First-principles data

| compound | symmetry | case | method | remark | result |
|---|---|---|---|---|---|
| BaSn2O2(OH)2 | P2_1/m, #11 | C_O, site 2e at 0.79 0.25 0.71 | r2SCAN+rVV10 with HSE06 band edges | - | transition level above valence band (+2/0) 0.56 eV; transition level below conduction band (+2/0) 2.09 eV; transition level above valence band (0/-2) 2.38 eV |
| lithium ditungstate | P-1, #2 | F_O, site 2i at 0.08 0.71 0.87 | r2SCAN with HSE06 band edges | further charges may be stable | transition level above valence band (+1/0) 3.74 eV; transition level below conduction band (+1/0) 1.37 eV |
| Y2MoO3(SeO3)3 | P-1, #2 | Mo_i | r2SCAN with HSE06 band edges | - | transition level above valence band (+1/0) 3.40 eV; transition level below conduction band (+1/0) 0.78 eV; transition level above valence band (0/-1) 3.52 eV; transition level below conduction band (0/-1) 0.67 eV |
| 4H-carborundum | - | Ti_Si–C_i center | r2SCAN | - | transition level above valence band (+2/0) 0.68 eV; transition level above valence band (0/-1) 1.83 eV; transition level above valence band (-1/-2) 2.33 eV |
| hafnium zirconate | Pc, #7 | La_Zr–Sr_Hf center, an ordered alloy | HSE06 | - | transition level above valence band (0/-1) 0.78 eV; transition level below conduction band (0/-1) 4.80 eV; transition level above valence band (-1/-3) 1.44 eV; transition level below conduction band (-1/-3) 4.14 eV |
| Zn3BeS4 | I-42m, #121 | Vac_Zn, site 2a at 0 0 0 | HSE06 | further charges may be stable | transition level above valence band (+2/-1) 0.80 eV; transition level below conduction band (+2/-1) 3.20 eV; transition level above valence band (-1/-2) 1.08 eV; transition level below conduction band (-1/-2) 2.92 eV |
| C | Fd-3m | Au on C's site | DD-RSH-CAM | - | transition level above valence band (+2/+1) 0.82 eV; transition level below conduction band (+2/+1) 4.76 eV; transition level above valence band (+1/0) 2.29 eV; transition level below conduction band (+1/0) 3.28 eV; transition level above valence band (0/-1) 3.32 eV; transition level below conduction band (0/-1) 2.26 eV |
| monoclinic HfO2 | P21/c | In on Hf's site next to Si on Hf's site | PBE0 | some electrons of In_Hf–Si_Hf(-2) may be the host's own | transition level above valence band (-1/-2) 5.29 eV |
| α-aluminium oxide | - | F_O–Mg_Al center | HSE06 | - | transition level above valence band (+1/0) 0.29 eV; transition level below conduction band (+1/0) 7.81 eV; transition level above valence band (0/-2) 7.97 eV; transition level below conduction band (0/-2) 0.13 eV |
| zinc-blende InSb | F-43m | Sn on In's site | HSE06 | further charges may be stable | transition level above valence band (+1/0) 0.36 eV; transition level below conduction band (+1/0) 0.00 eV |
| trisodium trithioarsenite | P2_13, #198 | Se_As | DD-RSH-CAM | - | transition level above valence band (+1/-1) 2.21 eV; transition level below conduction band (+1/-1) 2.13 eV |
| scandium tungstate | Pbcn, #60 | Sc_i | r2SCAN with HSE06 band edges | further charges may be stable | transition level above valence band (+3/+2) 3.51 eV; transition level below conduction band (+3/+2) 2.24 eV; transition level above valence band (+2/+1) 4.41 eV; transition level below conduction band (+2/+1) 1.34 eV |